Calculated properties

We ran TM on Ta3WSe6 (R3) (remark: doubtful: it includes the strain energy of another functional's geometry) and found that its formation energy is -0.43 eV/atom.
When tetragonal In6CoSr (P4/mmm) is calculated with r²SCAN, the formation energy is -0.20 eV/atom.
We ran r2SCAN+U on Sr8ScV3O16 (P-1) and found that its formation energy is -3.10 eV/atom.
When triclinic Zr3MgO4N2 (P1) is calculated with r²SCAN, the formation energy is -2.81 eV/atom.
When Pd4Pt2Au3 (C2/m) is calculated with r²SCAN, the formation energy is -0.03 eV/atom.
We ran r2SCAN+U on orthorhombic Fe2Pb2O5 (Ima2) and found that its formation energy is -1.45 eV/atom.
We ran r²SCAN on tetragonal MnZr5Sb2 (I4/mcm) and found that its formation energy is -0.60 eV/atom.
We ran r2SCAN+rVV10 on orthorhombic BeGdRbS3 (Cmcm) and found that its formation energy is -1.78 eV/atom.
When orthorhombic NaAtO2F2 (Cmcm) is calculated with r²SCAN, the formation energy is -1.54 eV/atom.
We ran r²SCAN on orthorhombic ordered V3W0.5Mo0.5 (Amm2) and found that its formation energy is -0.06 eV/atom.
When Y2OsRh (Fm-3m) is calculated with r²SCAN, the formation energy is -0.47 eV/atom.
We ran PBEsol+D3 on Cd2Hg2Se3Te (R3m) and found that its formation energy is -0.27 eV/atom.
When orthorhombic Al2GaInSb4 (Amm2) is calculated with LAK (remark: doubtful: it includes the strain energy of another functional's geometry), the formation energy is -0.25 eV/atom.
We ran r²SCAN on triclinic Mn22GeC6 (P-1) and found that its formation energy is 0.01 eV/atom.
When orthorhombic PtRhCoTi (Pmmm) is calculated with r²SCAN, the formation energy is -0.68 eV/atom.
We ran r²SCAN on triclinic AlYb2PbF9 (P-1) and found that its formation energy is -3.68 eV/atom.
When orthorhombic chrome carbide (Pnma) is calculated with B3LYP, the formation energy is 0.29 eV/atom. In the lab, it shows a formation enthalpy of -85.4 kJ/mol (298 K).
When tetragonal Al10TaHf2NaSi (P4/nmm) is calculated with r²SCAN, the formation energy is -0.35 eV/atom.
When LaMg4Ni (Pmma) is calculated with r²SCAN, the formation energy is -0.14 eV/atom.
We ran r2SCAN+rVV10 on alpha-germanium telluride (R3m) and found that its formation energy is -0.04 eV/atom. Experimentally, it has a formation enthalpy of -7.8 kcal/mol, or -0.169 eV/atom (298 K).
When Y2Ta2C3 (C2/m) is calculated with OFR2 (remark: doubtful: it includes the strain energy of another functional's geometry), the formation energy is -0.65 eV/atom.
We ran r2SCAN+U on Zn2Cr5(PO4)6 (P-1) and found that its formation energy is -2.40 eV/atom.
When tetragonal MoTiInO6 (P42nm) is calculated with r2SCAN+U, the formation energy is -2.38 eV/atom.
When C22H14Cl2O (Pc) is calculated with r2SCAN+rVV10, the formation energy is -0.01 eV/atom.
We ran LDA on rhombohedral zirconium diselenide (R-3m) (remark: doubtful: it includes the strain energy of another functional's geometry) and found that its formation energy is -1.33 eV/atom.
We ran r²SCAN on tetragonal Zn2Rh4ZrSi (P4/mmm) and found that its formation energy is -0.81 eV/atom.
When cubic chromium nitride is calculated with OFR2, the formation energy is -0.76 eV/atom. In experiments on it, the formation enthalpy is -124 kJ/mol (cubic).
When tetragonal Ta4W5 (I4/mmm) is calculated with MACE-MPA-0 (machine-learned potential), the formation energy is -0.08 eV/atom.
We ran mBEEF on tetragonal In2AgAsTe2 (I-4m2) and found that its formation energy is -0.36 eV/atom.
We ran r²SCAN on rhombohedral Rh7Ba3B2 (R-3m) and found that its formation energy is -0.35 eV/atom.
We ran r²SCAN on orthorhombic Ir5MnSc6 (Cmmm) and found that its formation energy is -0.95 eV/atom.
We ran GGA-PBEsol on triclinic CdMgSeS (P1) and found that its formation energy is -0.91 eV/atom.